Simulation summary

* Ti5C4N (space group R-3m), (10-11) surface, ending in half a plane of N over Ti: DFT (r2SCAN) workfunction 3.91 eV